Computed values

Crystal, Symmetry, System, Method, Remark, Result
beta-gallium oxide, #12, nitrogen-for-oxygen substitution neighboring a sulfur-for-oxygen substitution, r2SCAN, -, metastable (4+/3+) defect level above the top of the valence band -0.16 eV; metastable (3+/2+) defect level above the top of the valence band 0.45 eV; metastable (2+/1+) defect level above the top of the valence band 0.24 eV; metastable (1+/0) defect level above the top of the valence band 2.38 eV; metastable (0/1-) defect level above the top of the valence band 1.72 eV
wurtzite gallium nitride, #186, indium-for-gallium substitution neighboring a fluorine interstitial defect, HSE06, In_Ga–F_i can rearrange into a lower defect, metastable (0/1-) defect level above the top of the valence band 0.55 eV; metastable (0/1-) defect level below the bottom of the conduction band 2.64 eV
monoclinic hafnium oxide, -, native oxygen interstitial, PBE0, -, metastable (0/1-) defect level above the top of the valence band 3.26 eV; metastable (1-/2-) defect level above the top of the valence band 2.47 eV